First-principles data

Within DFT (PBE), rock salt ZrN is found to have a cell volume V of 97.10 Å³, a number of atoms in the cell of 8 and a volume per atom of 12.14 Å³.
V3Ti3Al2C4 [P3m1] was studied in DFT (PBE), where its cell volume V (12 atoms) equals 142.3 Å³ and its volume per atom equals 11.86 Å³.
Within BEEF-vdW, IrNi2Ge4 [R-3m] is found to have a unit cell volume (hexagonal axes) of 333.6 Å³ and a number of atoms in the cell of 21.
Within r²SCAN+D3(BJ), C4H6O2 [P2_1/c] is found to have a conventional cell volume (96 atoms) of 802.2 Å³.
HfTiN2 [P4/mmm] was studied in DFT (PBE), where its conventional cell volume (4 atoms) equals 43.05 Å³ and its volume per atom equals 10.76 Å³.
Na2TiF6 [P-31m] was studied in DFT-LDA, where its cell volume V (Z = 1) equals 108.5 Å³ and its volume per atom equals 12.06 Å³.
Within MS-B86bl, PdGeSi [P4/nmm] is found to have a volume of the unit cell of 101.0 Å³, a number of formula units Z of 2 and a volume per atom of 16.83 Å³.
FeIr5 [Cmmm] was studied in PET-OMat-S (machine-learned potential), where its conventional cell volume equals 168.8 Å³, its number of formula units Z equals 2 and its volume per atom equals 14.07 Å³.
Within r²SCAN+rVV10, HgAu2S2 [P4_12_12] is found to have a volume of the conventional unit cell (Z = 4) of 459.6 Å³.
Within HSE06 hybrid DFT, tetragonal PtS is found to have a unit cell volume (Z = 2) of 74.52 Å³.
Within r2SCAN meta-GGA, V2O5 [Cc] is found to have a volume of the conventional unit cell (28 atoms) of 376.9 Å³.
SiO2 [P6_322] was studied in DFT (PBEsol), where its conventional cell volume equals 190.7 Å³, its number of formula units Z equals 4 and its volume per atom equals 15.89 Å³.